compound, symmetry, case, method, remark, result
Ti3O3N2, Cmc21, -, HSE06, -, theoretical band gap 3.12 eV
C14H14N4O6, P-1, uniaxial [010] strain of -1.2%, r²SCAN+D3(BJ), -, mean electron effective mass 4.25 electron masses
amorphous Sb20Se80, -, -, r²SCAN+rVV10, this method failed its lab check; its conductivities tend to be low, Allen-Feldman thermal conductivity at 300 K 0.142 W/(m K); thermal diffusivity at 300 K 0.108 mm²/s
orthorhombic Mg2SiO4(100)/cubic MgAl2O4(111) heterojunction, -, -, r²SCAN+rVV10 with HSE06 band edges, -, valence offset (film less substrate) -1.27 eV; conduction offset (film less substrate) -1.76 eV
BiAgF4, P4/mmm, "Ag_i, in the growth limit that most favours this defect", r²SCAN with HSE06 band edges, further charges may be stable, formation energy with Fermi level in mid gap 1.13 eV
Y4La, Cmmm, -, r2SCAN, -, volume 34.3 Å³ per atom
K3NbO4, Imm2, -, r²SCAN0, -, theoretical band gap 5.25 eV
PdBiSbO6, P-31c, at 300 kelvin, r2SCAN, -, frequency below which heat is carried (50%) 64 cm-1; frequency below which heat is carried (90%) 218 cm-1
WFr2F6, Fm-3m, "Fr_i (q = 0), relative to the pure elements, supercell of 36 atoms", PBEsol, -, formation energy 0.44 eV
TiC, P-6m2, -, r2SCAN, -, density of states within about 0.2 eV of the Fermi level 0.172 states/eV per atom
I41/amd BaCu2O2(101) on Fm-3m MgO(100), -, -, r²SCAN+rVV10, -, work of separation 0.59 J/m²; shortest distance across 2.07 Å; interface dipole -1.38 eV
Cu2TiSi, F-43m, -, LDA, -, density of states within about 0.2 eV of the Fermi level 0.574 states/eV per atom; mean Fermi velocity 3.189 10⁵ m/s